Calculated properties

r2SCAN+rVV10 run on Pb₂TiO₆ (P3̄1m, trigonal) finished: unit-cell volume (Z = 1) = 110.1 Å³
PET-OMat-S (machine-learned potential) run on PbSi2Ge3 (Imm2) finished: unit cell volume (Z = 2) = 300.5 Å³, volume per atom = 25.04 Å³
GGA-PBE run on PuBC (Cmcm, orthorhombic) finished: unit cell volume (12 atoms) = 147.1 Å³
r2SCAN+rVV10 run on Pb₄TeSe₃ (Cmmm, orthorhombic) finished: volume of the conventional unit cell = 483.7 Å³, number of formula units Z = 2
HSE run on SnCdCa (P6₃mc, hexagonal) finished: conventional cell volume (6 atoms) = 160.0 Å³, volume per atom = 26.67 Å³
r2SCAN+D3(BJ)-ATM run on AlCu₂Ba (P6₃/mmc, hexagonal) finished: volume of the conventional unit cell (8 atoms) = 180.8 Å³
PET-OMAD-S (machine-learned potential) run on InMgZr₂ (Cmmm, orthorhombic) finished: volume of the unit cell = 168.8 Å³, number of atoms in the cell = 8, volume per atom = 21.10 Å³
r²SCAN run on GaIn₅Pt₁₀ (P2/m, monoclinic) finished: cell volume V = 265.2 Å³, number of atoms in the cell = 16
PET-OMat-S (machine-learned potential) run on NiCoHf₂Si₂ (R3m, rhombohedral) finished: volume of the conventional unit cell (hexagonal axes) = 289.1 Å³, number of formula units Z = 3
r2SCAN+U run on FeAs₃O₆ (Cmc2₁, orthorhombic) finished: unit cell volume = 631.6 Å³, number of formula units Z = 4
HSE run on Au8(AsO4)7(PO4) (C2) finished: volume of the conventional unit cell (96 atoms) = 1520 Å³
r²SCAN run on NaBiS2 (Pm) finished: cell volume V (Z = 2) = 191.6 Å³
PBE+U run on Cr₄B₆O₁₅ (P1, triclinic) finished: unit-cell volume (Z = 1) = 280.2 Å³, volume per atom = 11.21 Å³
r2SCAN+rVV10 run on zinc blende BePo (F4̄3m, cubic) finished: cell volume (8 atoms) = 199.8 Å³, volume per atom = 24.98 Å³
PET-OMat-S (machine-learned potential) run on EuTe (Fm-3m) finished: cell volume V = 281.6 Å³, number of formula units Z = 4
EAM (force field) run on Cu₅Ag₂Ni (Cm, monoclinic) finished: unit-cell volume (Z = 2) = 215.2 Å³